Computed values

r²SCAN run on Ru₂SrSi (Cmcm, #63) finished: unit cell volume = 328.3 Å³, number of formula units Z = 4
r²SCAN+SOC run on BiLiO₂ (R3̄m, #166) finished: volume of the unit cell (hexagonal axes) = 161.2 Å³, number of formula units Z = 3
LDA run on chalcopyrite lithium gallium telluride finished: unit cell volume = 459.3 Å³, number of formula units Z = 4
OFR2 run on wurtz-stannite copper zinc silicon sulfide finished: conventional cell volume (16 atoms) = 282.9 Å³, volume per atom = 17.68 Å³
SevenNet-l3i5 (machine-learned potential) run on barium titanium sulfide (P3m1, #156) finished: conventional cell volume (Z = 1) = 119.5 Å³, volume per atom = 23.90 Å³
r²SCAN run on MoNbBa₂O₆ (Fm3̄m, #225) (remark: not the ground state; doubtful) finished: unit-cell volume = 553.3 Å³, number of formula units Z = 4
GGA-PBEsol run on WC (Fm-3m) finished: unit-cell volume = 82.08 Å³, number of formula units Z = 4
r²SCAN+rVV10 run on potassium tetrathiovanadate(V) (Pnma, #62) finished: volume of the conventional unit cell = 861.4 Å³, number of atoms in the cell = 32
LDA run on Y₃AsTe₂ (P3̄m1, #164) finished: conventional cell volume = 156.2 Å³, number of formula units Z = 1
r²SCAN run on InMg₂SrGe (I4mm, #107) finished: unit cell volume = 254.2 Å³, number of atoms in the cell = 10
GGA-PBEsol run on SiGe₇ (P4̄3m, #215) finished: conventional cell volume = 179.0 Å³, number of atoms in the cell = 8, volume per atom = 22.38 Å³
mBEEF run on Cs2NaInI4 (P2/m) finished: unit cell volume (8 atoms) = 397.1 Å³
PET-OMAD-S (machine-learned potential) run on Li₂BC₂ (I4/mmm, #139) finished: cell volume = 95.38 Å³, number of formula units Z = 2
GGA-PBEsol run on rhombohedral aluminium carbide finished: unit cell volume (hexagonal axes) = 241.0 Å³, number of formula units Z = 3
vdW-DF run on NbAs2 (I4/mmm) finished: volume of the unit cell (Z = 2) = 110.5 Å³
HSE06 run on GaAu₂Zr (Fm3̄m, #225) finished: unit-cell volume (16 atoms) = 289.5 Å³
r²SCAN run on NpSr₄N₅ (I4, #79) finished: volume of the unit cell = 348.2 Å³, number of atoms in the cell = 20
r²SCAN run on SnNi₄Sc (F4̄3m, #216) finished: volume of the unit cell (24 atoms) = 319.7 Å³
r²SCAN run on CuIrGd (Pnma, #62) finished: unit cell volume (12 atoms) = 220.0 Å³
r²SCAN+rVV10 run on tantalum dioxychloride (P2₁/m, #11) finished: unit cell volume (Z = 2) = 143.9 Å³
rev-vdW-DF2 run on MoSnS₂Se₂ (Cm, #8) finished: unit-cell volume = 260.8 Å³, number of formula units Z = 2
PET-OMat-S (machine-learned potential) run on Cu2InAlTe4 (I-4) finished: cell volume V (16 atoms) = 472.7 Å³
r²SCAN run on Au₈Sc₅Hf (Cmmm, #65) finished: volume of the conventional unit cell (28 atoms) = 541.9 Å³
r²SCAN run on YLuO3 (R-3c) finished: unit cell volume (hexagonal axes, 30 atoms) = 417.8 Å³, volume per atom = 13.93 Å³
PET-MAD-S 1.6 (machine-learned potential) run on Zn2SnS4 (P-42m) finished: conventional cell volume = 156.4 Å³, number of atoms in the cell = 7, volume per atom = 22.35 Å³
MS2 run on Ti₂Sm₂O₅S₂ (I4/mmm, #139) finished: unit cell volume (Z = 2) = 333.7 Å³, volume per atom = 15.17 Å³
GGA-PBEsol run on BeGeN₂ (I4̄2d, #122) finished: unit cell volume = 148.8 Å³, number of atoms in the cell = 16
r²SCAN+rVV10 run on MgSrRaP₂ (Cmc2₁, #36) finished: cell volume V (20 atoms) = 573.6 Å³
PET-OMat-S (machine-learned potential) run on AlGaN₂ (Pmn2₁, #31) finished: unit cell volume = 89.44 Å³, number of formula units Z = 2
r²SCAN run on GaAl2PAs2 (Immm) finished: cell volume V = 212.7 Å³, number of formula units Z = 2
PET-OMat-S (machine-learned potential) run on MnTa2Se4 (C2/m) finished: conventional cell volume = 281.8 Å³, number of formula units Z = 2, volume per atom = 20.13 Å³
r²SCAN+rVV10 run on PdSBr2 (P-1) finished: unit cell volume (Z = 2) = 199.0 Å³